DFT results

compound	symmetry	method	mean distance from Sr to its 6 nearest neighbours [Å]
orthorhombic Ba2SeSr2Te3	Cmmm, #65	r²SCAN	3.397